Computed values

According to r2SCAN+rVV10, TlSnAsF6 (space group P3) has an exfoliation energy (E_exf) of 38.1 meV/Å^2, a per-atom exfoliation energy of 155 meV atom⁻¹, an exfoliation energy of the unrelaxed monolayer of 58.1 meV/Å^2 and an electrostatic potential step across the monolayer of 2.31 eV.
According to MN15, Mg2Cd3S5 (space group R3m) has a calculated energy band gap of 4.02 eV.
At the r2SCAN+rVV10 level, Ti2IrS6 (space group C2/m) shows an imaginary part of the dielectric constant due to interband transitions at 0.5 eV of 11, an imaginary part of the dielectric constant due to interband transitions at 0.75 eV of 21, an imaginary part of the dielectric constant due to interband transitions at 1 eV of 9.5, an imaginary part of the dielectric constant due to interband transitions at 1.25 eV of 9.5, an imaginary part of the dielectric constant due to interband transitions at 1.5 eV of 5.4 and an imaginary part of the dielectric constant due to interband transitions at 2 eV of 8.2.
At the r2SCAN+D3(BJ) level, NbZrS2Te2 (space group Cm) shows a lowest zone-centre optic mode frequency (negative when imaginary) of 83.22 cm^-1.